{"compound": "BaSi7P10", "space_group": "#1", "system": "antisite P on the Si sublattice, site 1a: 0.67 0.38 0.17", "method": "r²SCAN with HSE06 band edges", "remark": "further charges may be stable", "(−1/+1) defect level above the top of the valence band [eV]": 1.19, "(−1/+1) defect level below the bottom of the conduction band [eV]": 0.19}
{"compound": "C20H18CdN8O10", "space_group": "#2", "method": "r²SCAN+rVV10 shifted to the HSE06 gap", "static refractive index n(0)": 1.81, "optical dielectric constant": 3.27, "n at 589 nm": 1.96, "static electronic birefringence": 0.569, "birefringence at a wavelength of 589 nm": 0.867, "optical absorption edge at 1 μm⁻¹ (direct transitions only) [eV]": 2.53}
{"compound": "SrHfO3 (strontium hafnium oxide)", "space_group": "#99", "method": "r2SCAN", "volume per atom [Å^3/atom]": 14.0}
{"compound": "Y-Ni-Cu compound YNi2Cu3", "space_group": "#191", "method": "r2SCAN", "elastic shear modulus [GPa]": 63.4, "Young's modulus E [GPa]": 165, "Poisson's coefficient ν": 0.30, "density [g cm⁻³]": 7.91, "bulk modulus under hydrostatic loading [GPa]": 141, "Ranganathan–Ostoja-Starzewski anisotropy index": 0.08}
{"compound": "TaN(11-20) (P-62m) covered by RuO2(110) (P42/mnm)", "method": "r²SCAN+rVV10", "shortest film–substrate distance [angstrom]": 1.93}
{"compound": "SrLa2YIr", "space_group": "P4/mmm", "method": "r2SCAN", "Drude plasma frequency [eV]": 2.90, "√⟨v_F²⟩ [×10⁵ m/s]": 3.59, "resistivity–mean free path product (ρλ) [×10⁻¹⁶ Ω m²]": 22.1, "smallest intraband plasma frequency [eV]": 2.70, "Drude plasma energy (maximum over directions) [eV]": 3.00, "ρλ product along the best axis [×10⁻¹⁶ Ω m²]": 21.4}
{"compound": "Sr2MnWO6 (strontium manganese tungsten oxide)", "space_group": "#14", "method": "r²SCAN+U", "Δa/a (%) per 1% ΔV/V": 0.29, "Δb/b (%) per 1% ΔV/V": 0.39, "percent change in lattice parameter c per 1% change in volume": 0.31}
{"compound": "TiMnP (titanium manganese phosphide)", "space_group": "#62", "system": "double counting: fixed, bands: pbesol, kelvin: 600", "method": "PBEsol+DMFT at 600 K with a fixed double counting", "magnetic-ion share of the DMFT DOS at the gap edge where that share is smaller (0 if gapless or if a wide band sets the gap) [%]": 0.00}
{"compound": "güggenite (Cu2MgO3)", "method": "r2SCAN", "average vibrational frequency of the copper atoms [cm⁻¹]": 209, "average vibrational frequency of the magnesium atoms [cm⁻¹]": 320, "average vibrational frequency of the oxygen atoms [cm⁻¹]": 420}
{"compound": "CdNiRhF6 (cadmium nickel rhodium fluoride)", "space_group": "#163", "method": "r²SCAN+U", "Rh-site Vzz [×10²¹ V/m²]": 20.1, "EFG asymmetry parameter η at the Rh site": 0.32, "F-site Vzz [×10²¹ V/m²]": -11.0, "EFG asymmetry parameter η at the F site": 0.76}
{"compound": "Hf5Ge3 (hafnium germanide)", "space_group": "#193", "system": "Sb as a dilute alloying solute", "method": "r2SCAN", "remark": "it replaces Ge", "solution energy E_sol at solute saturation [eV]": 0.34, "ΔV [Å³ per solute atom]": 7.3}
{"compound": "ZnIn2Te4 (zinc indium telluride)", "space_group": "#121", "method": "r²SCAN and r²SCAN+rVV10", "remark": "signs depend on the cell's orientation", "purely electronic Pockels coefficient r41 [pm/V]": 5.10, "purely electronic Pockels coefficient r63 [pm/V]": 5.14}